DFT results

Task: estimate the Meep, on r2SCAN result for titanium tantalum boride (Ti2TaB4) (Imm2, No. 44).
Answer: image contrast of the mask's dense lines 97.0 % and mask-induced best-focus difference between two pitches 5.8 nm

Task: estimate the Meep, on r2SCAN result for MgHf2 (I4/mmm).
Answer: image contrast of the mask's dense lines 92.6 % and mask-induced best-focus difference between two pitches 12.1 nm